Computed values

PBEsol gives rhombohedral In4Al3P7 in R3m, rhombohedral a lowest ω_opt(Γ) (< 0 if imaginary) of 33.33 1/cm. TPSS gives Pd2GeSb in Pmc21 an electronic density of states near the Fermi level (within about 0.2 eV) of 0.438 states/eV per atom.